{"formula": "V2In", "sg": "I4/mmm, #139", "xc": "PBEsol", "unit-cell volume [Å³]": 93.27, "number of formula units Z": 2, "volume per atom [Å³]": 15.54}
{"formula": "CdZn(CO3)2", "sg": "P-1, #2", "xc": "r2SCAN", "cell volume V [Å³]": 311.1, "number of atoms in the cell": 30}
{"formula": "YMnSb3", "sg": "Pbcm, #57", "xc": "r2SCAN", "unit-cell volume [Å³]": 489.0, "number of atoms in the cell": 20}
{"formula": "Zn8Be23GeTe32", "sg": "P-42m, #111", "xc": "r2SCANh", "cell volume (Z = 1) [Å³]": 1561}
{"formula": "Mg2RhGa8", "sg": "P4/mmm, #123", "xc": "r2SCAN", "cell volume V (11 atoms) [Å³]": 190.6}
{"formula": "Mg3NCl2I", "sg": "Pm, #6", "xc": "rVV10", "unit cell volume (Z = 1) [Å³]": 166.0, "volume per atom [Å³]": 23.71}
{"formula": "YRhPtPd", "sg": "Pmmm, #47", "xc": "PBEsol", "unit-cell volume [Å³]": 65.65, "number of atoms in the cell": 4}
{"formula": "Ga2S3", "sg": "C2/m, #12", "xc": "r2SCAN", "volume of the unit cell [Å³]": 389.8, "number of atoms in the cell": 20}
{"formula": "K2BeSnTe4", "sg": "I-42m", "xc": "r2SCAN", "volume of the unit cell (Z = 2) [Å³]": 523.2}
{"formula": "CaLaGdCu6", "sg": "P63/mmc, #194", "xc": "PBEsol", "unit-cell volume (Z = 2) [Å³]": 337.7}
{"formula": "Ca3TaN3", "sg": "Cmcm, #63", "xc": "r2SCAN", "conventional cell volume (28 atoms) [Å³]": 477.7}
{"formula": "BaSrCa2Au4Zn4", "sg": "C2/m, #12", "xc": "r2SCAN", "unit-cell volume [Å³]": 576.3, "number of atoms in the cell": 24, "volume per atom [Å³]": 24.01}
{"formula": "Zr5Pb3P", "sg": "P63/mcm, #193", "xc": "r2SCAN", "cell volume [Å³]": 395.1, "number of atoms in the cell": 18}
{"formula": "Mg2RuPtCu4", "sg": "I4/mmm, #139", "xc": "SevenNet-l3i5 (machine-learned potential)", "unit cell volume (Z = 2) [Å³]": 223.9}
{"formula": "P4S5I2", "sg": "P1, #1", "xc": "r2SCAN+rVV10", "cell volume V (Z = 1) [Å³]": 319.7, "volume per atom [Å³]": 29.06}
{"formula": "Ag2CuAsS4", "sg": "Pc, #7", "xc": "r2SCAN", "volume of the conventional unit cell [Å³]": 336.0, "number of atoms in the cell": 16}